Calculated properties

Calculations on CaCeCuS4 (P2_1/m) with r²SCAN yield a distance between the nearest copper and sulfur atoms of 2.24 Å, a distance between the nearest cerium and sulfur atoms of 2.71 Å and a distance between the nearest calcium and sulfur atoms of 2.79 Å.
Calculations on TiOF2 (P4/mmm) with r²SCAN yield a hull distance of 109 meV per atom, an energy of cohesion of 5.78 eV/atom and a theoretical density of 3.03 g cm⁻³. Measurements on TiOF2 (cubic, Pm-3m) find a density of 3.09 g/cm³ (X-ray diffraction).
With r²SCAN, we obtain for Na2B29 (Imm2) a bare intraband plasma frequency ħω_p of 1.94 eV, a lowest principal unscreened plasma frequency of 1.50 eV, a solar absorptance of an opaque sample of 73 %, a luminous transmittance of a 10 nm thick film of 67 %, a width of the energy range where the principal components of Re ε differ in sign of 0.21 eV and an average interband dielectric loss factor ε″ over the 800–2500 nm band of 3.9.
Calculations on Sm2IrAg (P21/m) with GGA-PBEsol yield a theoretical density of 10.62 g cm⁻³, an E_compound − E_competing phases of -8 meV per atom and a density of states at the Fermi energy of 0.65 per eV per atom.
Calculations on Sc2NAs (R-3m) with r²SCAN yield a mean atomic volume of 15 Å3/atom.
Calculations on Al_Ga–V_Ga in GaN with HSE yield a pairing energy (p-type limit, E_F = E_v, positive means attraction) of 0.00 eV, a pairing energy (E_F = E_v + E_g/2, positive means attraction) of 0.05 eV, a pairing energy (n-type limit, E_F = E_c, positive means attraction) of 0.08 eV and a pairing energy (neutral defects, positive means attraction) of 0.02 eV.
Calculations on Ce3Mg2Pt3Ga (Amm2) with r²SCAN yield a distance between the nearest platinum and gallium atoms of 2.64 Å, a distance between the nearest magnesium and platinum atoms of 2.72 Å and a distance between the nearest cerium and platinum atoms of 3.00 Å.
Calculations on γ-TiAl (P4/mmm) with r²SCAN yield an a-axis lattice constant of 2.815 Å and a unit cell dimension c of 4.052 Å. In experiments on TiAl (tetragonal P4/mmm), a = 2.831, c = 4.067 Å (phase in multiphase Ta-doped Ti-Al alloy, XRD Rietveld refinement).
With r²SCAN, we obtain for TaNbAl4 (F-43m) (in the ZrNbAl4 lattice) an EPC constant λ of 0.864 and a mean free path of electrons at 300 K of 2.889 nm.
With rVV10, we obtain for a two-dimensional crystal of InGa2TeSe2 (Cm) (2-layer) a cleaving energy of 0.4 J m⁻².
With GGA-PBEsol, we obtain for Hf3Fe4Sn (R-3m) a formation energy from the elements of -0.4 eV/atom.
With PBEsol+DMFT at 600 K, we obtain for Ba2CrNb4O9 (Pmmm) (double counting: following, bands: pbesol, kelvin: 600) a magnetic-ion contribution to the states at the poorer edge of the DMFT gap (0 if there is no gap or a wide band sets it) of 0.00 %.
With r²SCAN, we obtain for Sr2IrSi3 (Fmmm) a n(Ir 5d) per atom summed over filled states of 8.4, a DOS-weighted average of E − E_F over occupied Ir 5d states of -2.46 eV, a n(Si 3p) per atom summed over filled states of 3.2 and a DOS-weighted average of E − E_F over occupied Si 3p states of -2.87 eV.
Calculations on Hf2TiNi2Pd2As4 (Pm) with r²SCAN yield a principal EFG component V_zz at the Ti site of -1.82 ×10²¹ V/m², an EFG asymmetry parameter η at the Ti site of 0.54, a magnitude of C_Q(Ti) of 10.9 MHz and a highest ν_NQR(Ti) of 2.26 MHz.
With r2SCAN with HSE06's shift, we obtain for glassy SiSbSe (atomic ratio Si:Sb:Se = 14:15:71) (remark: a learned potential made the glass) a n(1550 nm) of 2.596.
Calculations on Cd2Si2AsP3 (C2) (at 300 kelvin) with r²SCAN yield a phonon frequency below which 50% of the heat is carried for a grain size of 100 nm of 54 1/cm and a phonon frequency below which 90% of the heat is carried for a grain size of 100 nm of 176 1/cm.
With r2SCAN+rVV10, we obtain for CuC2S2O6F6 (P-1) an averaged Cu self-IFC of 193 N/m, an averaged C self-IFC of 765 N/m, an averaged S self-IFC of 1207 N/m, an averaged O self-IFC of 383 N/m and an averaged F self-IFC of 283 N/m.
With r²SCAN, we obtain for BeAlAsTe (Pmm2) an elastic shear modulus of 42 GPa and a Young's modulus of 103 GPa.
Calculations on Sr2CoN2 (C2/m) with r²SCAN yield a second-order elastic constant C11 of 108 GPa, a second-order elastic constant C12 of 38.1 GPa, a second-order elastic constant C13 of 15.5 GPa, a second-order elastic constant C22 of 163 GPa, a second-order elastic constant C23 of 43.3 GPa and a second-order elastic constant C33 of 135 GPa.
With r²SCAN, we obtain for Ca8Mg2Pd (C2/m) a Re ε_r at 633 nm wavelength of -8.3 and an absorptive part ε_2 of the complex permittivity for 633 nm light of 5.2.
With GGA-PBEsol, we obtain for MgCd2Se3 (Cmc2_1) (ε_biax = -2% in the (001) plane) a strain energy of 5.547 meV per atom and an average in-plane stress (tensile positive) of -1.633 GPa.
With r2SCAN+U, we obtain for V2WO6 (P4_2/mnm) a net magnetic moment μ of 0.0 Bohr magnetons per atom.
With HSE06 + SOC, we obtain for holes in HfPtSi (Pnma) a thermopower at 900 K for a doping level of 1e+18 cm⁻³ of -19 uV/K, a thermopower at 900 K for a doping level of 1e+19 cm⁻³ of -17 uV/K, a thermopower at 900 K for a doping level of 1e+20 cm⁻³ of -1 uV/K and a thermopower at 900 K for a doping level of 1e+21 cm⁻³ of 71 uV/K.
Calculations on Fe17O18 (P-1) with HSE yield a max. abs. magnetic moment per Fe atom (within atomic spheres) of 3.96 μB and a max. abs. magnetic moment per O atom (within atomic spheres) of 0.14 μB.
Calculations on C12H12As2S2 (P-1) (at 3 gigapascals) with r2SCAN+D3(BJ) yield a mean atomic volume of 10 Å3/atom.
With r²SCAN, we obtain for Ca2IrSn8 (P4/mmm) a N(E_F) with SOC of 0.25 per eV per atom.
With r2SCAN+rVV10, we obtain for AuGeSb2 (I-42d) an ω_p of 3.77 eV, a v_F,rms of 6.27 ×10⁵ m/s, a resistivity–mean free path product (ρλ) of 23.5 ×10⁻¹⁶ Ω m², a smallest principal plasma frequency of 3.68 eV, a largest principal plasma frequency of 3.93 eV and a resistivity scaling figure of merit ρλ for the best axis of 21.6 ×10⁻¹⁶ Ω m².
Calculations on SrTcPH (P4/nmm) with r²SCAN yield a formation energy from the elements of -0.8 eV/atom.
Calculations on Sc2Se3 (10-1) (C2/m) (top layer Sc2Se3, then Sc2Se3, from the bulk band edges) with r²SCAN yield a surface electron affinity (EA) of 4.5 eV.
With r2SCAN+U, we obtain for Co2P5O16 (P2/c) a mean atomic volume of 13 Å3/atom.
With r²SCAN, we obtain for LaMg11Pt (C2/m) a mean atomic volume of 23 Å3/atom.
With r²SCAN, we obtain for Fr2Bi2O5 (P1) a m_e* of 2.70 m₀.